DFT results

Li2BaAs2 [I4/mmm], temperature: 600
functional: self-consistent phonons (a learned potential corrected by r²SCAN, on DFT's structure as the potential relaxed it when warm)
vibrational entropy at 600 K from SCPH with an r2SCAN-corrected machine-learning potential: 244.5 J/(mol K)
lowest temperature of dynamical stability from SCPH with an r2SCAN-corrected MLIP: 0.0 K